With r²SCAN, we obtain for a (0 1 1)-oriented surface of lithium cuprate (Li₂CuO₂) in Immm, no. 71 (Li-terminated, with O beneath) a surface energy of 0.63 J/m2.
With r2SCAN+U, we obtain for GeO₆TiV(1 1 0) surface in P4₂nm, no. 102 (terminated by 3 O, with Ti₂Ge₂V₂O₆ beneath) a surface energy of 0.81 J/m2.
With r2SCAN+rVV10, we obtain for full-Heusler GaRu₂Ta(1 0 0) surface a surface energy of 3.51 J/m2.
Calculations on Fe₇Ni₃(3 0 1̄) surface in C2/m, no. 12 with r²SCAN yield a surface energy of 2.31 J/m2.
Calculations on Cs₃F₇Ir(3 1 0) surface in P4/mbm, no. 127 with r²SCAN yield a surface energy of 0.22 J/m2.
With r²SCAN, we obtain for the (001) surface of Na2ZnO2 in P21/c a surface energy of 0.76 J/m2.
With r2SCAN+U+rVV10, we obtain for I₁₄Mn₇Pt₂(011̄1) surface in P3̄, no. 147 a surface energy of 0.24 J/m2.
With r²SCAN, we obtain for Ni₉SiTi₂(0001) surface in R3̄m, no. 166 (no spin) a surface energy of 2.09 J/m2.
Calculations on AlGd(1 0 0) surface in Cmcm, no. 63 (Gd-terminated, with 2 Al beneath) with r²SCAN yield a surface energy of 1.29 J/m2.
Calculations on AlCo₂Cu₂(101̄1) surface in R3̄m, no. 166 (4.4 Å film) with HSEsol (remark: doubtful: it includes the strain energy of another functional's geometry) yield a surface energy of 0.72 J/m2.
With PBEsol, we obtain for Co₄Ga₃Hf₂(0 1 0) surface in C2/m, no. 12 (4.3 Å film) a surface energy of 1.72 J/m2.
With rev-vdW-DF2, we obtain for Br₂Cl₄Cs₂Te(1 0 0) surface in I4/mmm, no. 139 (11.3 Å film) a surface energy of 0.19 J/m2.
Calculations on Cs₂SnTe₄(0 2 1) surface in C2, no. 5 with r2SCAN+rVV10 (remark: perhaps lowered by a distortion) yield a surface energy of 0.23 J/m2.
Calculations on the (001) surface of α-cristobalite BeF2 in P41212 (5.0 Å film) with TPSS (remark: doubtful: it includes the strain energy of another functional's geometry) yield a surface energy of 0.71 J/m2.
Calculations on In₅P₃Te₃(0 1 0) surface in Pmm2, no. 25 with r2SCAN+rVV10 yield a surface energy of 0.50 J/m2.
Calculations on Fe₃RuTa₂(101̄0) surface in P6₃/mmc, no. 194 (4.1 Å film) with HSE12 (remark: doubtful: it includes the strain energy of another functional's geometry) yield a surface energy of 2.38 J/m2.
With r²SCAN, we obtain for IrMn₃Si(1 1 1) surface in P2₁3, no. 198 a surface energy of 1.73 J/m2.
Calculations on the (01-15) surface of Y2Hf2N3 in R-3m with r2SCAN+rVV10 yield a surface energy of 1.47 J/m2.
With r²SCAN, we obtain for LaLuO₆Sc₂(1 0 0) surface in Pmc2₁, no. 26 a surface energy of 1.33 J/m2.
With r2SCAN+rVV10, we obtain for luzonite-type In₀.₂₅Ga₀.₇₅P(3 1 0) surface in P4̄3m, no. 215 a surface energy of 1.14 J/m2.
Calculations on the (10-14) surface of Mg2FePtO6 in R3 with r²SCAN yield a surface energy of 1.30 J/m2.
With r²SCAN, we obtain for double perovskite IrO₆Sr₂Y(0 1 0) surface in P2₁/c, no. 14 (O-terminated, with O and Sr beneath) a surface energy of 1.38 J/m2.
With r2SCAN+rVV10, we obtain for the (0001) surface of ScCd3 in P63/mmc a surface energy of 1.04 J/m2.
With r²SCAN, we obtain for layered perovskite MoO₄Sr₂(1 0 1) surface a surface energy of 1.22 J/m2.